Calculated properties

According to r²SCAN, orthorhombic Sc2PtCu2 (space group Immm) has an average partial charge on scandium by Bader partitioning of 1.61 e, an average partial charge on platinum by Bader partitioning of -1.71 e and an average partial charge on copper by Bader partitioning of -0.76 e.
At the r2SCAN+rVV10 level, C3H7ClOSn (space group P21/c) shows an average partial charge on tin by Bader partitioning of 1.37 e, an average partial charge on hydrogen by Bader partitioning of 0.02 e, an average partial charge on carbon by Bader partitioning of 0.14 e, an average partial charge on oxygen by Bader partitioning of -1.23 e and an average partial charge on chlorine by Bader partitioning of -0.70 e.
According to r2SCAN+rVV10, monoclinic K3Np2ZrS6 (space group C2/m) has an average partial charge on potassium by Bader partitioning of 0.79 e, an average partial charge on neptunium by Bader partitioning of 1.83 e, an average partial charge on zirconium by Bader partitioning of 2.01 e and an average partial charge on sulfur by Bader partitioning of -1.34 e.
At the r2SCAN+rVV10 level, trigonal W3MoTe2Se2S4 (space group P3m1) shows an average partial charge on tungsten by Bader partitioning of 1.10 e, an average partial charge on molybdenum by Bader partitioning of 1.35 e, an average partial charge on tellurium by Bader partitioning of -0.29 e, an average partial charge on selenium by Bader partitioning of -0.58 e and an average partial charge on sulfur by Bader partitioning of -0.73 e.
At the r2SCAN+rVV10 level, orthorhombic ZrAt2Cl (space group Cmcm) shows an average partial charge on zirconium by Bader partitioning of 1.70 e, an average partial charge on astatine by Bader partitioning of -0.49 e and an average partial charge on chlorine by Bader partitioning of -0.72 e.
At the r²SCAN level, SrY2Si3O10 (space group P-1) shows an average partial charge on strontium by Bader partitioning of 1.67 e, an average partial charge on yttrium by Bader partitioning of 2.31 e, an average partial charge on silicon by Bader partitioning of 3.32 e and an average partial charge on oxygen by Bader partitioning of -1.62 e.
At the r2SCAN+rVV10 level, C6H4N2O2S3 (space group P21/c) shows an average partial charge on carbon by Bader partitioning of 0.17 e, an average partial charge on hydrogen by Bader partitioning of 0.14 e, an average partial charge on oxygen by Bader partitioning of -1.37 e, an average partial charge on nitrogen by Bader partitioning of -1.25 e and an average partial charge on sulfur by Bader partitioning of 1.21 e.
At the r²SCAN level, trigonal LaPdCrO6 (space group P-31c) shows an average partial charge on lanthanum by Bader partitioning of 2.30 e, an average partial charge on palladium by Bader partitioning of 1.56 e, an average partial charge on chromium by Bader partitioning of 2.19 e and an average partial charge on oxygen by Bader partitioning of -1.01 e.